When TlAcCl (space group R-3m, no. 166) is calculated with r2SCAN+rVV10, the hole mass (in the ab plane) is 1.6 m_e and the hole mass (along c) is 4.7 m_e.